* Br6CuRb2V (space group P-3m1): r2SCAN+U+rVV10 unit cell volume (10 atoms) 285.1 Å³
* HfSiO4 (space group P-6m2): SevenNet-0 (machine-learned potential) cell volume V (Z = 2) 280.3 Å³